Calculated properties

- In2RhPd (space group Fm-3m): PBEsol+DMFT electronic specific heat coefficient 4.980 mJ/(mol K²)
- Al2Au3Y (space group Cmmm): r2SCAN E above hull 43 meV per atom, atomisation energy per atom 4.27 eV per atom, N(E_F) 0.35 per eV per atom, unrenormalized Sommerfeld coefficient γ_0 4.98 mJ/(mol K²), density ρ 10.81 g/cm3, SOC-corrected formation energy -0.699 eV per atom